LDA gives Co4Ni5 (space group I4/mmm) a total magnetic moment of 9.53 μB/formula unit.
HSEsol gives LiCaBr3Cl2 (space group Ima2) a total magnetic moment of 0.00 μB/formula unit.
PBE predicts that iron platinum (space group R-3m) has a total magnetic moment of 3.23 μB/formula unit.
HSE06 predicts that Fe3AlGe (space group R-3m) (remark: other calculations of this phase find no net moment) has a total magnetic moment of 7.15 μB/formula unit.
r²SCAN predicts that Y3Co2Ni (space group P4/mmm) has a total magnetic moment of 1.16 μB/formula unit.
r2SCAN+rVV10 predicts that Cs2Eu2OTe2 (space group I4/mmm) (remark: the magnetic order is undecided) has a total magnetic moment of 14.0 μB/formula unit.
PBE+U predicts that Cd2FeGe2O7 (space group P-421m) (remark: another spin order may be lower) has a total magnetic moment of 4.02 μB/formula unit.
AM05 gives TaV4S8 (space group C2/m) (remark: another spin order may be lower) a total magnetic moment of 4.49 μB/formula unit.
HSE06 predicts that Cu2CdIn2Se5 (space group Cm) has a total magnetic moment of 0.00 μB/formula unit.
r²SCAN predicts that TiVAu (space group P4/nmm) has a total magnetic moment of 0.00 μB/formula unit.
r²SCAN predicts that KCo26Ni (space group P-3) has a total magnetic moment of 48.32 μB/formula unit.
LDA predicts that copper iron disulfide (space group I-42d) (remark: in its own antiferromagnetic order) has a total magnetic moment of 0.00 μB/formula unit.
r²SCAN predicts that TbNiSi (space group Pnma) (remark: 4f moments left out) has a total magnetic moment of 0.00 μB/formula unit.
r²SCAN gives Mg3SnN (space group Pm-3m) a total magnetic moment of 0.00 μB/formula unit.
r2SCAN+rVV10 predicts that Na2Ti2As2H (space group I4/mmm) has a total magnetic moment of 0.00 μB/formula unit.
HSE06 predicts that K2YCoO4 (space group Pm) has a total magnetic moment of 0.00 μB/formula unit.
PBEsol+SOC gives SnVTe4 (space group P-6m2) (remark: another spin order may be lower) a total magnetic moment of 0.94 μB/formula unit.
PBE gives LiFe2P2 (space group I4/mmm) a total magnetic moment of 0.00 μB/formula unit.
r2SCAN+U predicts that La2CuIrO6 (space group P21/m) has a total magnetic moment of 1.0 μB/formula unit.
r2SCAN+U gives Mg3Ni2Mn3O8 (space group R-3m) a total magnetic moment of 5.00 μB/formula unit.
r²SCAN predicts that Cr9Cu3O16 (space group C2) (remark: another spin order may be lower) has a total magnetic moment of 26.57 μB/formula unit.
PBEsol gives Fe4Co2SiGe (space group P-4m2) a total magnetic moment of 9.85 μB/formula unit.
r²SCAN predicts that MnCo4Al5 (space group R-3m) has a total magnetic moment of 1.05 μB/formula unit.
r2SCAN+rVV10 gives RbAgPuTeSe2 (space group P21/m) a total magnetic moment of 4.24 μB/formula unit.
r2SCAN+U predicts that Cs3CoFeO5 (space group Cmc21) has a total magnetic moment of 0.00 μB/formula unit.
r²SCAN predicts that Ti5Pt (space group Cmmm) has a total magnetic moment of 0.00 μB/formula unit.
r²SCAN predicts that Li3AlB2C2 (space group P3m1) has a total magnetic moment of 0.00 μB/formula unit.
PBEsol gives LuTbMn4 (space group F-43m) (remark: another spin order may be lower) a total magnetic moment of 4.08 μB/formula unit.
r²SCAN gives W10O29 (space group P2/m) a total magnetic moment of 0.00 μB/formula unit.
r²SCAN gives stannite-type CZGeSe a total magnetic moment of 0.00 μB/formula unit.
HSE06+D3 gives CuTe2I (space group P21/c) a total magnetic moment of 0.00 μB/formula unit.
PBE predicts that AgPb4O4Cl (space group P4/n) has a total magnetic moment of 0.00 μB/formula unit.